First-principles data

We ran r2SCAN+rVV10 on hexagonal molybdenum ditelluride (0001) with a cubic silver iodide (111)A overlayer, coincidence cell 2 and found that its work of separation W_sep is 0.238 J m⁻², its shortest distance across the interface is 3.05 Å and its dipole potential step across the interface is 0.943 eV.
When cubic LaPd3(111) with a tetragonal indium(101) overlayer, coincidence cell 4 is calculated with r2SCAN+rVV10, the work of separation W_sep is 2.16 J m⁻², the shortest distance across the interface is 2.65 Å and the contact potential difference Φ(In) − Φ(LaPd3) is 0.299 eV.
When I41/amd BaCu2O2(001) on Fd-3m Co3O4(100) is calculated with r2SCAN+rVV10, the work of separation W_sep is 2.43 J m⁻², the shortest distance across the interface is 1.73 Å and the dipole potential step across the interface is -2.29 eV.
When Cmcm ZrSi2(010) on Fm-3m MgO(100) is calculated with r2SCAN+rVV10 (remark: this method failed a lab check: work of separation), the work of separation W_sep is 0.967 J m⁻².